Calculated properties

compound  symmetry  theory  result
MnTi3V2(PO4)6  R3  r2SCAN+U  E_hull 28 meV/atom; mass density 3.26 g cm⁻³
YSb3Se6  P2_1/m, monoclinic  r2SCAN+rVV10  E_hull 12 meV/atom; cohesive energy (E_coh) 3.65 eV atom⁻¹; mass density 5.56 g cm⁻³; formation energy per atom including spin-orbit coupling -0.746 eV atom⁻¹
C5H8O3S2  P2_1/c, monoclinic  r2SCAN+rVV10  E_hull 175 meV/atom; cohesive energy (E_coh) 4.39 eV atom⁻¹; mass density 1.56 g cm⁻³
Li5BiSi2O8  C2  DFT (r2SCAN)  E_hull 79 meV/atom; cohesive energy (E_coh) 5.02 eV atom⁻¹; mass density 3.88 g cm⁻³; formation energy per atom including spin-orbit coupling -2.349 eV atom⁻¹
Mn2BaO4  P2_1/m, monoclinic  r2SCAN+U  E_hull 11 meV/atom; mass density 5.29 g cm⁻³
C14H20O5  P2_1, monoclinic  r2SCAN+rVV10  E_hull 173 meV/atom; cohesive energy (E_coh) 4.65 eV atom⁻¹; mass density 1.44 g cm⁻³
Ba6Sn2F  P21/c  DFT (r2SCAN)  E_hull 94 meV/atom; cohesive energy (E_coh) 3.30 eV atom⁻¹; mass density 4.58 g cm⁻³; formation energy per atom including spin-orbit coupling -1.118 eV atom⁻¹
AgNaRb2Cl5  Cmc2_1, orthorhombic  r2SCAN+rVV10  E_hull 73 meV/atom; cohesive energy (E_coh) 3.06 eV atom⁻¹; mass density 3.20 g cm⁻³